| compound | symmetry | functional | remark | result |
|---|---|---|---|---|
| CeAgPa2O8 | F222 | r²SCAN | - | ΔE_hull 19 meV per atom; E_coh 6.71 eV/atom; crystallographic density Dx 8.81 g/cm³; ΔHf (incl. SOC) -3.199 eV/atom |
| triclinic C32H28N2O6S2 | P-1 | r2SCAN+rVV10 | - | ΔE_hull 206 meV per atom; E_coh 5.09 eV/atom; crystallographic density Dx 1.51 g/cm³ |
| monoclinic O5PaRb5 | C2/c | r²SCAN | - | ΔE_hull 0.0 meV per atom; E_coh 4.41 eV/atom; crystallographic density Dx 4.83 g/cm³; ΔHf (incl. SOC) -2.214 eV/atom |
| monoclinic Ba2CuF14Sb2Zn | C2/c | r²SCAN | - | ΔE_hull 67 meV per atom; E_coh 4.23 eV/atom; crystallographic density Dx 4.97 g/cm³; ΔHf (incl. SOC) -2.884 eV/atom |
| rhombohedral erbium ferroborate (ErFe3(BO3)4) | R32 | r2SCAN+U | 4f levels left out | ΔE_hull 23 meV per atom; crystallographic density Dx 4.77 g/cm³; non-4f contribution to the total magnetic moment 0.00 μB per formula unit |
| triclinic ClCuGdO6Se2 | P-1 | r2SCAN+U | - | ΔE_hull 1 meV per atom; crystallographic density Dx 5.01 g/cm³ |
| rhombohedral In3Li3O8Rh | R-3m | r²SCAN | - | ΔE_hull 63 meV per atom; E_coh 4.38 eV/atom; crystallographic density Dx 5.84 g/cm³ |
| monoclinic CeN4NpSr2 | P2/m | r²SCAN | - | ΔE_hull 0.0 meV per atom; E_coh 5.28 eV/atom; crystallographic density Dx 7.45 g/cm³; ΔHf (incl. SOC) -1.400 eV/atom |